r2SCAN+rVV10 gives Y6BiAs5 (C2/m) a C44 of 66.5 GPa, a C55 of 67.1 GPa, a C66 of 53.2 GPa, a C15 of -19.2 GPa, a C25 of 19.4 GPa and a C35 of 0.0 GPa.
r2SCAN gives LaRhSb (Pnma, No. 62) a C44 of 44.7 GPa, a C55 of 41.9 GPa and a C66 of 42.7 GPa.
r2SCAN gives Ca3VN3 (Cmcm, No. 63) a C44 of 57.1 GPa, a C55 of 51.5 GPa and a C66 of 57.0 GPa.
r2SCAN predicts that GdBiO4 (P21/c, No. 14) has a C46 of 5.4 GPa.